Simulation summary

compound; symmetry; case; method; remark; result; measured
Ir2SnTi2; #127; -; r²SCAN; -; "shear modulus 73.5 GPa; Young's modulus 196 GPa; Poisson ratio 0.33; density 12 g/cm³; hydrostatic bulk modulus 191 GPa; universal anisotropy index 0.64"; -
Pt9VY2; #123; -; r²SCAN; -; largest spin moment within a sphere 1.35 μB; -
Ba3O9Sc2Ta; #164; (10-10)-oriented surface, a half layer of O termination above BaScO, 2 O and BaTaO; r²SCAN; -; surface energy 1.19 J/m²; -
AgCuSnTe4Zn; #82; -; HSE06; -; computed band gap 0.92 eV; -
Br6GeK2; #87; in the K2GeCl6 lattice; r²SCAN; -; "elastic constant C33 57.15 GPa; elastic constant C44 2.44 GPa; Poisson's ratio (Hill average) 0.433"; -
Bi2Al4O9; Pbam; -; r2SCAN+rVV10; -; "density 6.28 g/cm³; energy above competing phases -20 meV/atom; cohesive energy 5.76 eV/atom"; density 6220 kg/m³
Au4HPt; #164; -; r2SCAN+D4; -; "density 18.38 g/cm³; states at Fermi level 0.254 per eV per atom"; -
amorphous Al2SiO5; -; N on O's site; HSE06; "this method failed its lab check; a learned potential made the glass; HSE06 spreads holes too much in silica"; "standard deviation over sites of the transition level above valence band (+1/0) 0.60 eV; standard deviation over sites of the transition level above valence band (0/-1) 0.34 eV; standard deviation over sites of the transition level above valence band (+1/-1) 0.39 eV"; -